Calculated properties

Task: estimate the MACE-MPA-0 (machine-learned potential) result for NbFe4Au (F-43m) (cell parameters taken from ZrFe4Au).
Answer: softest optical mode frequency at q = 0 (negative if unstable) 97.50 cm^-1

Q: What does HSE06 give for BaSr2In (I4/mmm)?
A: The softest optical mode frequency at q = 0 (negative if unstable) is 46.06 cm^-1.

Task: estimate the HSE06 result for Li2CdSnBr6 (R3) (-1.5% biaxial strain in the (10-10) plane).
Answer: softest optical mode frequency at q = 0 (negative if unstable) 47.52 cm^-1

Q: What does r2SCAN give for YCuOS (P4/nmm)?
A: The softest optical mode frequency at q = 0 (negative if unstable) is 37.41 cm^-1.

Task: estimate the PBEsol result for trilithium nitride (Pm-3m) (+1.5% axial strain in the [001] direction).
Answer: softest optical mode frequency at q = 0 (negative if unstable) 253.4 cm^-1, isotropic average of the lattice thermal conductivity tensor at 300 K 18.32 W/(m·K), in-plane (⊥ c) lattice thermal conductivity at 300 K 18.54 W/(m·K), phonon thermal conductivity along the c-axis at 300 K 17.90 W/(m·K) and average lattice thermal conductivity of the isotopically pure crystal at 300 K 19.18 W/(m·K)

Task: estimate the HSEsol result for ZrFeRhGa (F-43m) (-0.75% (001) biaxial strain).
Answer: softest optical mode frequency at q = 0 (negative if unstable) 199.2 cm^-1

Q: What does PET-OMat-S (machine-learned potential) give for Ti4PdAu (Cmmm)?
A: The softest optical mode frequency at q = 0 (negative if unstable) is 47.27 cm^-1.

Task: estimate the rVV10 result for CH5NO2 (Pc) (at 3 GPa).
Answer: softest optical mode frequency at q = 0 (negative if unstable) 54.52 cm^-1

Task: estimate the PBEsol result for LaAuO3 (Ama2).
Answer: softest optical mode frequency at q = 0 (negative if unstable) 92.56 cm^-1, average high-frequency dielectric constant 5.735 and static refractive index n(0) averaged over directions 2.395

Q: What does PET-OMat-S (machine-learned potential) give for Sc2AuIn (P4/mmm) (at 0.5 GPa)?
A: The softest optical mode frequency at q = 0 (negative if unstable) is 67.67 cm^-1.

Task: estimate the r2SCAN result for Y2CoPtB (P4/mmm) (-1.5% (110) biaxial strain).
Answer: softest optical mode frequency at q = 0 (negative if unstable) -50.05 cm^-1

Task: estimate the HSE06 result for AlB2-type HfB2 (P6/mmm) (-1% uniaxial strain along [1-100]).
Answer: softest optical mode frequency at q = 0 (negative if unstable) 453.8 cm^-1